- AcN (P63mc): PET-OMat-S (machine-learned potential) cell volume 100.7 Å³, number of atoms in the cell 4
- double perovskite InBa2SbO6: r²SCAN+rVV10 cell volume 564.4 Å³, number of atoms in the cell 40, volume per atom 14.11 Å³
- SrH2S2 (P-3m1): vdW-DF3-opt2 cell volume (Z = 1) 107.1 Å³, volume per atom 21.42 Å³
- Sc3AlN4 (P2/m): r²SCAN cell volume 171.9 Å³, number of formula units Z 2
- Pd6BaO8 (No. 225): r²SCAN cell volume 931.2 Å³, number of formula units Z 4, volume per atom 15.52 Å³
- CuAsSe (Pbcn): PET-OMat-S (machine-learned potential) cell volume (72 atoms) 1586 Å³, volume per atom 22.02 Å³
- Ga4PtSc5 (No. 123): r²SCAN cell volume (10 atoms) 184.5 Å³, volume per atom 18.45 Å³
- Rh4NbSc3 (No. 123): r²SCAN cell volume 130.7 Å³, number of atoms in the cell 8, volume per atom 16.34 Å³
- Al4CuCo2Ru (No. 166): r²SCAN-L cell volume (hexagonal axes) 295.0 Å³, number of atoms in the cell 24, volume per atom 12.29 Å³
- In2B2PAs3 (No. 8): GGA-PBEsol cell volume (16 atoms) 308.9 Å³, volume per atom 19.30 Å³
- WIn6MgO12 (No. 2): r²SCAN+U cell volume 252.4 Å³, number of atoms in the cell 20
- TlHf2C (No. 194): r²SCAN cell volume (8 atoms) 142.0 Å³, volume per atom 17.75 Å³
- ScAs3Se6 (No. 160): LDA cell volume (hexagonal axes) 658.7 Å³, number of formula units Z 3
- ZnBe2 (No. 227): r²SCAN cell volume (24 atoms) 235.7 Å³
- CoMn3 (No. 63): r²SCAN cell volume (Z = 4) 205.9 Å³
- NaYS2 (R-3m): GGA-PBE cell volume (hexagonal axes) 275.3 Å³, number of formula units Z 3, volume per atom 22.94 Å³
- Li5SiP3 (No. 44): LAK cell volume 286.9 Å³, number of atoms in the cell 18, volume per atom 15.94 Å³
- Sc2BiSb (P-6m2): MACE-MPA-0 (machine-learned potential) cell volume 426.3 Å³, number of formula units Z 4
- GaLi3Te4 (No. 121): HSE cell volume 461.9 Å³, number of formula units Z 2
- Cr3MgSe4 (No. 221): r²SCAN cell volume (8 atoms) 154.0 Å³, volume per atom 19.25 Å³
- V3MoS8 (No. 12): LDA cell volume 367.5 Å³, number of formula units Z 2, volume per atom 15.31 Å³
- GaCsS2-mC16: r²SCAN cell volume (Z = 4) 505.8 Å³
- Mn2TaB4 (No. 71): r²SCAN cell volume 123.6 Å³, number of atoms in the cell 14, volume per atom 8.830 Å³
- La2NiTiO6 (P4/mmm): GGA-PBEsol cell volume (10 atoms) 115.1 Å³
- Co2AsPO8 (No. 2): r²SCAN+rVV10 cell volume (Z = 1) 117.3 Å³, volume per atom 9.776 Å³
- ε-V4Ag2O11 (No. 12): PBE+U cell volume (34 atoms) 429.1 Å³
- tetragonal scheelite VBiO4: r²SCAN+U cell volume 305.0 Å³, number of atoms in the cell 24
- WV4TaC6 (No. 174): GGA-PBEsol cell volume 116.4 Å³, number of formula units Z 1
- zinc-blende InP (No. 216): PET-OMAD-S (machine-learned potential) cell volume 203.4 Å³, number of formula units Z 4
- Mn3V6Ti2Hf (No. 71): HSEsol cell volume 314.7 Å³, number of atoms in the cell 24, volume per atom 13.11 Å³
- Al5Rh4Nb (No. 123): GGA-PBEsol cell volume 137.8 Å³, number of atoms in the cell 10
- In4AsSb3 (No. 121): GGA-PBEsol cell volume 527.1 Å³, number of formula units Z 2